Computed values

Compound, Space group, Case, Theory, Result
Ni₅Zn₄, I4/mmm, -, DFT-r2SCAN, interband ε2 (0.5 eV) 102; interband ε2 (0.75 eV) 77; interband ε2 (1 eV) 60; interband ε2 (1.25 eV) 47; interband ε2 (1.5 eV) 33; interband ε2 (2 eV) 16
Li₆PbI₈, Fm3̄m, -, r2SCAN+rVV10, volume 29.8 Å³/atom
orthorhombic beryllium silicon nitride, Pna2₁, "partner: Ag(111), face: (0 1 0)", r2SCAN+rVV10, work of adhesion to Ag(111) by r2SCAN+rVV10 1.10 J/m²; wetting ratio with Ag(111) by r2SCAN+rVV10 0.47; energy of the interface with Ag(111) by r2SCAN+rVV10 2.89 J/m²
AgAuCl₂, C2/m, -, DFT-HSE06, calculated least direct gap 3.70 eV; calculated band gap with spin-orbit coupling 3.29 eV; calculated least direct gap with spin-orbit coupling 3.66 eV
Sr₆NbO₈, Fm3̄m, -, r2SCAN shifted to the HSE06 gap, direct absorption at 589 nm 14 per μm; efficiency of an ideal solar cell 0.5 μm thick by direct absorption 24.4 %
SrLuGe4N7, P63mc, -, DFT-r2SCAN, calculated band gap 2.11 eV
Ba₂Ga₃Ge, Fmmm, -, DFT-r2SCAN, energy of formation -0.64 eV/atom
La2MnN3, Immm, -, DFT-r2SCAN, mean spins with what they induce (Mn) 3.79 μB
CaRuO₄, Pbcn, (101) surface, DFT-r2SCAN, surface energy 0.53 J/m2
RbAuPo, P6₃/mmc, -, r2SCAN+rVV10, calculated band gap 0.00 eV
In₂AlGaSe₄, I4̄2m, -, WC, volume 25.3 Å³/atom
Ba₄BiO₆, R3̄c, -, DFT-r2SCAN, bulk over shear modulus 2.28; longitudinal sound speed 4.26 km/s; transverse sound speed 2.24 km/s; mean sound speed 2.50 km/s; Debye temperature 279 K; minimum lattice thermal conductivity 0.68 W/(m K)